Simulation summary

formula, functional, remark, Kubo-Greenwood resistivity at 300 K [μΩ cm]
"non-crystalline Nb-Cu-Ni-Ti-Zr (20 at.% Cu, 20 at.% Ni, 15 at.% Ti and 15 at.% Zr, balance Nb)", r2SCAN, a learned potential made the glass, 152